crystal & symmetry & case & theory & remark & result \\
\hline
Nb$_3$Pt(111) (Pm-3n)/Bi$_2$Se$_3$(0001) (R-3m) & - & - & r2SCAN+rVV10 with HSE06 band edges & this method failed a lab check: a barrier's change between two metals on one substrate & hole barrier 0.17 eV \\
Ca2Ag3InGe4 & P-4m2 & - & r2SCAN & - & reflectance (450 nm) 49 %; reflectance (550 nm) 46 %; reflectance (633 nm) 48 %; reflectance (650 nm) 50 % \\
Li$_3$RhH$_4$ & Cmcm & - & HSE06 + spin-orbit coupling & - & undoped conductivity over relaxation time (a, 600 K) 0.0046 ×10¹⁸ per Ω m s; undoped conductivity over relaxation time (a, 900 K) 0.20 ×10¹⁸ per Ω m s; undoped conductivity over relaxation time (b, 600 K) 0.00039 ×10¹⁸ per Ω m s; undoped conductivity over relaxation time (b, 900 K) 0.015 ×10¹⁸ per Ω m s; undoped conductivity over relaxation time (c, 600 K) 0.00023 ×10¹⁸ per Ω m s; undoped conductivity over relaxation time (c, 900 K) 0.0087 ×10¹⁸ per Ω m s \\
FrPbCl$_3$ & P4/mbm & - & r2SCAN+rVV10 & - & field gradient Vzz (Fr) 13.3 ×10²¹ V/m²; field gradient's asymmetry (Fr) 0.30; field gradient Vzz (Pb) 1.98 ×10²¹ V/m²; field gradient's asymmetry (Pb) 0.00 \\
Mg2AlSi2 & P4/mbm & - & r2SCAN & - & reflectance (450 nm) 68 %; reflectance (550 nm) 60 %; reflectance (633 nm) 50 %; reflectance (650 nm) 49 % \\
Ti$_3$Pt & Pm-3n & +2% (111) biaxial strain, out-of-plane dimension fixed & MS-B86bl & - & density of states within about 0.2 eV of the Fermi level 1.272 states/eV per atom; energy relative to the unstrained cell 12.49 meV/atom; mean in-plane stress, positive in tension 6.767 GPa \\
tricalcium aluminate & I4/mmm & fluorine substitutional on oxygen, 8g site at (0, 0.5, 0.08) & r2SCAN with HSE06 band edges & - & unpaired electrons (charge +1) 0.00; unpaired electrons (charge 0) 1; unpaired electrons (charge -1) 0.00 \\
KZnUN3 & P21/m & - & r2SCAN & - & electron mass (along b) 4.3 m_e; electron mass (along a) 8.2 m_e; electron mass (normal to the ab plane) 38 m_e \\